First-principles data

With r2SCAN, we obtain for orthorhombic AuZr2P in Amm2, No. 38 a unit-cell volume of 151.1 Å³, a number of atoms in the cell of 8 and a volume per atom of 18.88 Å³. Calculations on trigonal Al2CaSi2 in P-3m1, No. 164 with PBE yield a unit-cell volume (5 atoms) of 106.1 Å³. Calculations on hexagonal Ni3Ir3Ge2Si in P-62m, No. 189 with r2SCAN yield a unit-cell volume of 114.7 Å³, a number of atoms in the cell of 9 and a volume per atom of 12.74 Å³. With PBEsol, we obtain for rhombohedral NbCuO3 in R3c, No. 161 a unit-cell volume (hexagonal axes) of 328.1 Å³, a number of formula units Z of 6 and a volume per atom of 10.94 Å³. Calculations on Si-II with SCC-DFTB (tight binding) yield a unit-cell volume of 66.43 Å³ and a number of atoms in the cell of 4. Calculations on CuCdAlTe3 in Cm with HSE06 yield a unit-cell volume (12 atoms) of 359.6 Å³. With PBEsol, we obtain for CdV2O6 in Amm2 a unit-cell volume (Z = 2) of 307.8 Å³. Calculations on trigonal AlFeNAs in P3m1, No. 156 with PET-OMat-S (machine-learned potential) (remark: not the ground state) yield a unit-cell volume (Z = 1) of 63.15 Å³. With r2SCAN, we obtain for monoclinic CaSr7Ba5 in C2/m, No. 12 a unit-cell volume (52 atoms) of 3105 Å³. With PBE+D3(BJ), we obtain for trigonal Ga9In3TeSe2S9 in P31m, No. 157 a unit-cell volume of 576.9 Å³ and a number of atoms in the cell of 24. With r²SCAN+rVV10, we obtain for Nb3Se3S in P63/m a unit-cell volume of 289.8 Å³, a number of formula units Z of 2 and a volume per atom of 20.70 Å³. With r²SCAN+rVV10, we obtain for tetragonal Sr4SbAsO in I4mm, No. 107 a unit-cell volume (Z = 2) of 404.9 Å³. Calculations on tetragonal In3MgSr in I-4m2, No. 119 with PET-MAD-S 1.6 (machine-learned potential) yield a unit-cell volume of 278.4 Å³ and a number of formula units Z of 2. With r2SCAN, we obtain for hexagonal Ti6BSe2 in P-62m, No. 189 a unit-cell volume (9 atoms) of 132.5 Å³. Calculations on trigonal RuSc5N6 in P-3m1, No. 164 with PET-OMat-S (machine-learned potential) yield a unit-cell volume (12 atoms) of 133.8 Å³ and a volume per atom of 11.15 Å³. With r²SCAN+rVV10, we obtain for cubic Sn2Ho2O7 in Fd-3m, No. 227 a unit-cell volume (88 atoms) of 1101 Å³ and a volume per atom of 12.51 Å³. With r2SCAN, we obtain for trigonal Sn4Au3Co in P-3m1, No. 164 a unit-cell volume of 168.1 Å³ and a number of atoms in the cell of 8. Calculations on tetragonal Mn3TaTi2 in P4/mmm, No. 123 with PET-OMat-S (machine-learned potential) yield a unit-cell volume (Z = 1) of 81.95 Å³ and a volume per atom of 13.66 Å³. Calculations on tetragonal HoOCl in P4/nmm, No. 129 with r²SCAN+rVV10 yield a unit-cell volume of 97.38 Å³ and a number of atoms in the cell of 6. Calculations on cubic TiSi3Ge4 in P-43m, No. 215 with PET-OMat-S (machine-learned potential) yield a unit-cell volume (8 atoms) of 185.2 Å³. With rev-vdW-DF2, we obtain for hexagonal InB5N6 in P-62m, No. 189 a unit-cell volume (12 atoms) of 120.6 Å³ and a volume per atom of 10.05 Å³. Calculations on rhombohedral Pb7Se3Te4 in R-3m, No. 166 with GFN1-xTB (tight binding) yield a unit-cell volume (hexagonal axes) of 1186 Å³ and a number of formula units Z of 3. With PBE, we obtain for rhombohedral GeSi4C5 in R3m, No. 160 a unit-cell volume (hexagonal axes) of 324.8 Å³ and a number of formula units Z of 3. Calculations on tetragonal Pb5S2Se2Te in I-4m2, No. 119 with PBE yield a unit-cell volume of 823.8 Å³, a number of formula units Z of 2 and a volume per atom of 41.19 Å³.